Computed values

PBE gives tetragonal AlCu2Li5 (space group P4mm, No. 99) a unit cell volume (Z = 2) of 253.8 Å³.

r²SCAN+SOC gives hexagonal molybdic oxide (space group P63, No. 173) a cell volume of 97.65 Å³ and a number of atoms in the cell of 8.

r2SCAN gives monoclinic Al3AuY2 (space group Cm, No. 8) a unit cell volume (Z = 2) of 252.4 Å³ and a volume per atom of 21.03 Å³.

r2SCAN predicts that monoclinic CuGeTeO6 (space group Pc, No. 7) has a unit cell volume (18 atoms) of 185.9 Å³.

r2SCAN predicts that orthorhombic Pt5Ba8 (space group Amm2, No. 38) has a unit cell volume (Z = 2) of 911.6 Å³ and a volume per atom of 35.06 Å³.

MACE-MPA-0 (machine-learned potential) predicts that rhombohedral TiHfOS (space group R3m, No. 160) has a volume of the unit cell (hexagonal axes) of 160.2 Å³ and a number of formula units Z of 3.

r2SCAN predicts that tetragonal Al3Os3Ge2 (space group P4/mmm, No. 123) has a unit cell volume of 111.8 Å³ and a number of atoms in the cell of 8.

r2SCAN gives tetragonal Ti2Sc2Ba4O11 (space group P4/mmm, No. 123) a cell volume (Z = 1) of 268.3 Å³ and a volume per atom of 14.12 Å³.